DFT results

| Crystal | Space group | System | Method | Four-phonon scattering fraction for heat-carrying phonons at 300 K (BTE, HSE06) [%] | Phonon MFP at 50% of cumulative κ_L at 300 K from the HSE06 Boltzmann transport equation [nm] |
|---|---|---|---|---|---|
| La2FeAlO6 | R-3 | temperature: 300 | hybrid DFT (HSE06) | 17.6 | 2.5 |
| Ba2CuWO6 | I4/mmm | temperature: 300 | hybrid DFT (HSE06) | 10.9 | 11.1 |
| Tb3GaTe2 | C2/m | temperature: 300 | hybrid DFT (HSE06) | 9.8 | 32.2 |
| Sc4Te5S | C2/m | temperature: 300 | hybrid DFT (HSE06) | 9.8 | 17.1 |